GGA-PBEsol run on Al₃S₄ (No. 215) finished: energy of formation = -0.87 eV per atom
r²SCAN run on Fr₂TaTe₃O₁₂ (No. 166) finished: energy of formation = -1.69 eV per atom
HSE run on Zn3V2O8 (Cmce) finished: energy of formation = -2.02 eV per atom
MACE-MPA-0 (machine-learned potential) run on Ni₃Pd₃Ga₂ (No. 47) finished: energy of formation = -0.35 eV per atom